Computed values

## Zr2TiNbO [P4/mmm]
r2SCAN results
absorption of a small sphere in water (400 to 700 nm): 16 μm²/μm³
absorption of a small sphere in water (700 to 1350 nm): 4.6 μm²/μm³

## Sr₄Pd₅ZnP₆ [Immm, orthorhombic]
r2SCAN results
absorption of a small sphere in water (400 to 700 nm): 16 μm²/μm³
absorption of a small sphere in water (700 to 1350 nm): 8.6 μm²/μm³

## LaFeGeN [P4/nmm, tetragonal]
r2SCAN results
absorption of a small sphere in water (400 to 700 nm): 14 μm²/μm³
absorption of a small sphere in water (700 to 1350 nm): 8.1 μm²/μm³

## CaNiAs₂ [Cmcm, orthorhombic]
r2SCAN results
absorption of a small sphere in water (400 to 700 nm): 20 μm²/μm³
absorption of a small sphere in water (700 to 1350 nm): 7.2 μm²/μm³